Calculated properties

| Formula | Symmetry | Functional | Result |
|---|---|---|---|
| AgGaSeTe | P3m1 | DFT-PBE | unit cell volume (Z = 1) 94.18 Å³ |
| Ni15TiSi24 | P3m1, No. 156 | DFT-r2SCAN | unit cell volume 526.0 Å³; number of formula units Z 1 |
| Pd2RbAs2 | C2/m, No. 12 | DFT-r2SCAN | unit cell volume (Z = 2) 251.5 Å³; volume per atom 25.15 Å³ |
| Ni8Ta5 | R-3m, No. 166 | DFT-r2SCAN | unit cell volume (hexagonal axes, 39 atoms) 518.3 Å³ |